Computed values

PrRhGe3 (I4mm) by r2SCAN => resistivity at 300 K (a) 26 μΩ cm, resistivity at 300 K (c) 28 μΩ cm
Rh2DySi2 (I4/mmm) by r2SCAN => resistivity at 300 K (a) 25 μΩ cm, resistivity at 300 K (c) 12 μΩ cm
ErCoSi$_2$ (Cmcm) by r2SCAN => resistivity at 300 K (a) 19 μΩ cm, resistivity at 300 K (b) 71 μΩ cm, resistivity at 300 K (c) 15 μΩ cm
Mg$_3$RhAu$_2$In$_3$ (P$\bar{6}$2m) by r2SCAN => resistivity at 300 K (a) 12 μΩ cm, resistivity at 300 K (c) 25 μΩ cm
Pt$_2$In$_3$ (P$\bar{3}$m1) by r2SCAN => resistivity at 300 K (a) 7.8 μΩ cm, resistivity at 300 K (c) 15 μΩ cm
Ba$_2$BiSb$_2$ (Immm) by PBEsol with spin–orbit coupling => resistivity at 300 K (a) 150 μΩ cm, resistivity at 300 K (b) 48 μΩ cm, resistivity at 300 K (c) 730 μΩ cm
ScZnAl2 (P4/mmm) by r2SCAN => resistivity at 300 K (a) 7.7 μΩ cm, resistivity at 300 K (c) 7.1 μΩ cm